DFT results

* V3S2 in I4/mmm, sheet, 1 layer: PBEsol+DMFT electronic heat capacity coefficient γ 8.445 mJ/(mol K²)